Ba2ZnAl (R3m)
functional: HISS
remark: without LO-TO splitting
highest zone-center phonon: 191 cm⁻¹

Al2In3NP4 (R3m, #160)
functional: PET-OMAD-S (machine-learned potential)
remark: without LO-TO splitting
highest zone-center phonon: 685 cm⁻¹

Cu2La (P6/mmm, #191)
functional: r2SCAN
remark: without LO-TO splitting
highest zone-center phonon: 183 cm⁻¹

Co2SnY (Fm-3m, #225)
functional: MACE-MPA-0 (machine-learned potential)
remark: without LO-TO splitting
highest zone-center phonon: 193 cm⁻¹

Cd3Hg2S4Te (Imm2, #44), +3% biaxial strain parallel to (100), zero out-of-plane strain
functional: PBEsol
remark: without LO-TO splitting
highest zone-center phonon: 249 cm⁻¹

In12Mn (Im-3, #204)
functional: SevenNet-l3i5 (machine-learned potential)
remark: without LO-TO splitting
highest zone-center phonon: 89 cm⁻¹

CaPtSiGe2 (I4mm), +2.4% biaxial strain in the (110) plane, other dimensions held
functional: PBEsol
remark: without LO-TO splitting
highest zone-center phonon: 350 cm⁻¹

Nb5Ru (P4/mmm, #123), under uniaxial strain of +1.6% in the [100] direction
functional: r2SCAN
remark: without LO-TO splitting
highest zone-center phonon: 247 cm⁻¹